According to r2SCAN+rVV10, BaMnZnAs₂ (P4/nmm, No. 129) has a unit-cell volume (10 atoms) of 228.0 Å³.
At the r2SCAN level, Ba3Sm4O9 (R3) shows a unit-cell volume (hexagonal axes, 48 atoms) of 876.5 Å³ and a volume per atom of 18.26 Å³.
At the r2SCAN level, SrRh2Bi2 (P21/m) shows a unit-cell volume (10 atoms) of 241.9 Å³ and a volume per atom of 24.19 Å³.
At the PBE+U level, Rb₂K₄Co₂O₅ (P4₂/mnm, No. 136) shows a unit-cell volume of 545.7 Å³ and a number of formula units Z of 2.
According to r2SCAN+rVV10, CdGaSbS (R3m) has a unit-cell volume (hexagonal axes, Z = 3) of 321.6 Å³.
According to optB86b-vdW, Cr₂₃C₆ (Fm3̄m, No. 225) has a unit-cell volume (Z = 4) of 1154 Å³.
According to r2SCAN+rVV10, La2NbReN6 (Pc) has a unit-cell volume (20 atoms) of 260.6 Å³.
At the r2SCAN+rVV10 level, Cs₃LiTh₃Te₈ (R3̄m, No. 166) shows a unit-cell volume (hexagonal axes, Z = 3) of 1930 Å³.